Simulation summary

compound; symmetry; system; theory; remark; result; measured
Cr3Rh4Ge; I4/mmm; -; DFT (r2SCAN); -; "plasma frequency 3.26 eV; RMS Fermi velocity 2.79 ×10⁵ m/s; interconnect figure of merit ρλ 14.5 ×10⁻¹⁶ Ω m²; minimum unscreened plasma frequency 2.56 eV; largest principal plasma frequency 3.55 eV; ρλ along the most favorable axis 12.2 ×10⁻¹⁶ Ω m²"; -
rocksalt LaBi; -; La 3d5/2 photoelectron line; hybrid DFT (HSE06); -; core-level binding energy referenced to the Fermi level 826.76 eV; -
zincblende CdSe; -; -; r²SCAN+rVV10; -; E_form -0.7 eV atom⁻¹; CdSe (P63mc): formation enthalpy = -144.8 kJ/mol
NiSb2Se4; C2/m, No. 12; -; r²SCAN+rVV10; -; "elastic constant C11 56.2 GPa; elastic constant C12 25.2 GPa; elastic constant C13 19.6 GPa; elastic constant C22 97.9 GPa; elastic constant C23 20.5 GPa; elastic constant C33 25.2 GPa"; -
Ti2MnSi2; Immm, No. 71; -; DFT (r2SCAN); -; "interband ε_2 at 3 eV 14; interband ε_2 at 5 eV 9.9"; -
La2Pd6As3; P-62m; -; DFT (r2SCAN); -; "plasma frequency 2.56 eV; RMS Fermi velocity 3.78 ×10⁵ m/s; interconnect figure of merit ρλ 30.0 ×10⁻¹⁶ Ω m²; minimum unscreened plasma frequency 2.47 eV; largest principal plasma frequency 2.73 eV; ρλ along the most favorable axis 24.6 ×10⁻¹⁶ Ω m²"; -
Ag6CoF12; P-1; -; r²SCAN+U; metallic, and in good metals electrons carry most of the heat; "B/G 4.77; longitudinal sound velocity 3.90 km s⁻¹; transverse acoustic velocity 1.58 km s⁻¹; average sound speed v_avg 1.79 km s⁻¹; Debye temperature 219 K; minimum lattice thermal conductivity κ_min 0.67 W/(m·K)"; -
Na(CH4ON2)Cl·H2O; C2, No. 5; -; r²SCAN+rVV10 and r²SCAN; signs depend on the cell's orientation; "piezoelectric stress constant (e34) 0.02 C/m²; piezoelectric stress constant (e36) 0.04 C/m²"; -
Cr2Ru3Rh3Zn4; Pmmm, No. 47; 1 + 1 superlattice; MACE-MPA-0 (machine-learned potential); -; "polycrystalline shear modulus in the Voigt-Reuss-Hill approximation 70.23 GPa; isotropic Young's modulus in the Voigt–Reuss–Hill (VRH) scheme 185.9 GPa; Poisson's ratio (Voigt–Reuss–Hill average) 0.323; polycrystalline P-wave velocity 5.198 km s⁻¹; transverse sound velocity v_t of the polycrystalline aggregate 2.656 km s⁻¹; Debye temperature derived from elastic moduli 371.3 K"; -
Pt2AgZn; P4/mmm, No. 123; at 6 GPa; DFT (r2SCAN); -; lowest zone-center optical phonon frequency (negative if imaginary) 75.54 cm^-1; -
CsCuRu2O8; R-3, No. 148; -; r²SCAN+U; -; "Cu 3d projected DOS at the Fermi level (states/eV per Cu atom) 0.17; Ru 4d projected DOS at the Fermi level (states/eV per Ru atom) 0.71; O 2p projected DOS at the Fermi level (states/eV per O atom) 0.29"; -
DyZr3N2; P-1, No. 2; -; DFT (r2SCAN); -; atomic volume 17 Å³/atom; -